Computed values

| Crystal | Symmetry | Method | Result |
|---|---|---|---|
| HfWTa3C5 | No. 44 | DFT (PBEsol) | unit cell volume (Z = 2) 220.3 Å³ |
| mercuric sulfide (HgS) | No. 15 | r²SCAN+rVV10 | unit cell volume (16 atoms) 381.9 Å³ |
| HgLi2SiS3Te | No. 8 | rev-vdW-DF2 | unit cell volume 368.2 Å³; number of atoms in the cell 16 |
| Ba3MgO4 | Pnma | r²SCAN+rVV10 | unit cell volume 569.9 Å³; number of atoms in the cell 32 |
| SnHgS2 | P-6m2 | rev-vdW-DF2 | unit cell volume (8 atoms) 243.3 Å³; volume per atom 30.41 Å³ |
| CdZnO2 | No. 115 | DFT (PBE) | unit cell volume 58.25 Å³; number of atoms in the cell 4 |
| AuCa2P | No. 160 | LC-ωPBE+SOC | unit cell volume (hexagonal axes, 12 atoms) 329.6 Å³ |
| TaSn2ScO6 | No. 225 | DFT-LDA | unit cell volume (Z = 4) 510.3 Å³; volume per atom 12.76 Å³ |
| Ti2ZrSi6 | No. 21 | MS1 | unit cell volume (Z = 2) 269.8 Å³; volume per atom 14.99 Å³ |
| copper (Cu) | - | DFT (PBEsol) | unit cell volume (4 atoms) 45.82 Å³ |
| BeCa3N2O | No. 123 | MACE-MPA-0 (machine-learned potential) | unit cell volume (Z = 1) 101.9 Å³ |
| CdZn3O4 | R3m | DFT (PBE) | unit cell volume (hexagonal axes) 324.5 Å³; number of atoms in the cell 24 |
| AlGa2P3 | No. 156 | PBEsol+D3(BJ) | unit cell volume 120.6 Å³; number of formula units Z 1; volume per atom 20.11 Å³ |
| zinc(II) oxide (ZnO) | - | BEEF-vdW | unit cell volume 50.08 Å³; number of formula units Z 2 |
| hexagonal zirconium ruthenium phosphide | - | DFT (r2SCAN) | unit cell volume 137.0 Å³; number of atoms in the cell 9 |
| CoTa | No. 63 | r²SCAN+rVV10 | unit cell volume 111.6 Å³; number of formula units Z 4 |
| Zr2CeC2N | No. 129 | DFT (r2SCAN) | unit cell volume 169.2 Å³; number of atoms in the cell 12 |
| copper(I) arsenide (Cu3As) | No. 221 | DFT-LDA | unit cell volume 88.58 Å³; number of formula units Z 1 |
| hcp Ag | P63/mmc | DFT (r2SCAN) | unit cell volume 34.68 Å³; number of atoms in the cell 2 |
| ScGaO3 | P63/mmc | DFT (PBEsol) | unit cell volume 115.7 Å³; number of formula units Z 2 |
| Al3Zn3O8 | No. 166 | DFT (r2SCAN) | unit cell volume (hexagonal axes, 42 atoms) 407.4 Å³ |
| Zr2VSi2Ge | Cmmm | r²SCAN+rVV10 | unit cell volume (Z = 2) 197.6 Å³; volume per atom 16.46 Å³ |
| Mo2Sr2NO5 | No. 123 | vdW-DF3-opt1 | unit cell volume 124.0 Å³; number of atoms in the cell 10 |
| CuHoAsF | No. 129 | DFT (r2SCAN) | unit cell volume (8 atoms) 122.0 Å³ |
| CuPd12Fe3 | No. 123 | DFT (r2SCAN) | unit cell volume (Z = 1) 229.3 Å³; volume per atom 14.33 Å³ |
| Sn3UPm | No. 71 | DFT (r2SCAN) | unit cell volume 553.6 Å³; number of atoms in the cell 20 |
| OsYGe3 | No. 107 | DFT (PBEsol) | unit cell volume (10 atoms) 188.5 Å³; volume per atom 18.85 Å³ |
| KAs4O6Br | No. 191 | rev-vdW-DF2 | unit cell volume 216.7 Å³; number of formula units Z 1 |
| PbSnInFe3 | No. 38 | DFT (PBEsol) | unit cell volume 213.8 Å³; number of formula units Z 2 |
| CsCuHfTe3 | P21/m | r²SCAN+rVV10 | unit cell volume 393.2 Å³; number of atoms in the cell 12 |
| Ru3Nb2Si2 | No. 160 | DFT (r2SCAN) | unit cell volume (hexagonal axes) 321.9 Å³; number of atoms in the cell 21 |
| molybdenum monoarsenide (MoAs) | No. 194 | hybrid DFT (HSE06) | unit cell volume (8 atoms) 126.2 Å³ |